PdRuSi [P6̄2m] by GGA-PBEsol → conventional cell volume (Z = 3) 123.4 Å³
ordered NiGe₀.₅Si₀.₅ [Pmc2₁] by r²SCAN → conventional cell volume (8 atoms) 100.8 Å³
KZnGaAs₂ [Pnma] by HSE06+D3 → conventional cell volume 438.8 Å³, number of formula units Z 4
PbSn₂As₂ [R3̄m] by vdW-DF3-opt2 → conventional cell volume (hexagonal axes) 403.1 Å³, number of formula units Z 3
CaCu₅ [P6/mmm] by GGA-PBEsol → conventional cell volume (6 atoms) 86.94 Å³, volume per atom 14.49 Å³
K₂Be₂MnTe₄ [I222] by r²SCAN → conventional cell volume (36 atoms) 1038 Å³
SnMo₂O₅ [P2₁/c] by r2SCAN+rVV10 → conventional cell volume (64 atoms) 826.9 Å³
Mg₂Hf₅O₁₂ [P1̄] by HSE → conventional cell volume 219.6 Å³, number of atoms in the cell 19
YNiP [P63/mmc] by GGA-PBEsol → conventional cell volume (6 atoms) 98.35 Å³
NaLiCoSnO₄ [P2/m] by HISS → conventional cell volume (Z = 1) 85.72 Å³, volume per atom 10.71 Å³
TmBi₂O₄Cl [P4/mmm] by GGA-PBEsol → conventional cell volume (Z = 1) 129.3 Å³, volume per atom 16.16 Å³
VPd₆Au₂ [C2/m] by SevenNet-l3i5 (machine-learned potential) → conventional cell volume 283.8 Å³, number of formula units Z 2
Pd₂AgAl [I4/mmm] by r²SCAN → conventional cell volume (Z = 2) 120.4 Å³, volume per atom 15.05 Å³
vacancy-ordered double perovskite Rb₂HfCl₆ [Fm3̄m] by HSE → conventional cell volume 1104 Å³, number of formula units Z 4
Ca₂PbBr₆ [C2/m] by HSE06+D3 → conventional cell volume (18 atoms) 629.3 Å³
Fr2Na3I5 [C2/m] by GGA-PBEsol → conventional cell volume 859.2 Å³, number of formula units Z 2